Computed values

Q: What does r2SCAN + spin-orbit coupling give for holes in monoclinic Cl1 La3 O8 Si2 [C2/c]?
A: The Seebeck coefficient at 900 K (doping 1e+18 per cm³) is 826 μV/K, the Seebeck coefficient at 900 K (doping 1e+19 per cm³) is 627 μV/K, the Seebeck coefficient at 900 K (doping 1e+20 per cm³) is 429 μV/K and the Seebeck coefficient at 900 K (doping 1e+21 per cm³) is 231 μV/K.

Task: estimate the HSE06 + spin-orbit coupling result for n-type carriers in hexagonal Ag1 Ca1 P1 [P-62m].
Answer: Seebeck coefficient at 900 K (doping 1e+18 per cm³) -65 μV/K and Seebeck coefficient at 900 K (doping 1e+19 per cm³) -140 μV/K

Task: estimate the r2SCAN + spin-orbit coupling result for n-type carriers in monoclinic B2 Ba1 S4 [Cc].
Answer: Seebeck coefficient at 900 K (doping 1e+18 per cm³) -688 μV/K, Seebeck coefficient at 900 K (doping 1e+19 per cm³) -490 μV/K, Seebeck coefficient at 900 K (doping 1e+20 per cm³) -292 μV/K and Seebeck coefficient at 900 K (doping 1e+21 per cm³) -102 μV/K

Q: What does HSE06 + spin-orbit coupling give for n-type carriers in orthorhombic Ge1 S1 Se1 [Pmm2]?
A: The Seebeck coefficient at 900 K (doping 1e+18 per cm³) is -506 μV/K, the Seebeck coefficient at 900 K (doping 1e+19 per cm³) is -368 μV/K, the Seebeck coefficient at 900 K (doping 1e+20 per cm³) is -201 μV/K and the Seebeck coefficient at 900 K (doping 1e+21 per cm³) is -88 μV/K.